DFT results

According to r2SCAN+U, FeReO4 in P2_12_12 has a density of 7.96 g/cm³ and a states at Fermi level of 0.066 per eV per atom.

At the r²SCAN level, Sc4AuNi2Zn in R-3m shows a density of 6.706 g/cm³, a mean distance to the nearest neighbour of 2.761 Å, a lattice constant a of 4.598 Å, a lattice constant c of 22.70 Å and a mean distance from the Au site to its 8 nearest neighbours of 2.836 Å.

According to r2SCAN+rVV10, amorphous Se88In12 has a density of 4.558 g/cm³, a Young's modulus of 15.362 GPa, a mean coordination of 2.487 and a mean bond length of 2.504 Å.

According to r²SCAN, Fe5Co9NiSi5 in Pmn21 has a density of 7.62 g/cm³, an energy above competing phases of 26 meV/atom, a cohesive energy of 5.08 eV/atom and a states at Fermi level of 0.43 per eV per atom.

According to r²SCAN, BaSr12Ca6 in R-3 has a density of 2.37 g/cm³.

At the r2SCAN+U level, BaCo2(PO4)2·H2O in C2 shows a density of 4.09 g/cm³ and an energy above competing phases of 6 meV/atom.

According to r²SCAN, Gd3InO6 in Ia-3 has a density of 7.50 g/cm³, an energy above competing phases of 43 meV/atom and a cohesive energy of 6.36 eV/atom.

At the PBEsol level, HfTiFe4Al2 in P4/nmm (2/2 SL) shows a density of 8.347 g/cm³, a mean distance to the nearest neighbour of 2.520 Å, a lattice constant a of 4.138 Å, a lattice constant c of 11.70 Å, a mean distance from Ti to its 8 nearest neighbours of 2.505 Å and a mean distance from Hf to its 8 nearest neighbours of 2.564 Å.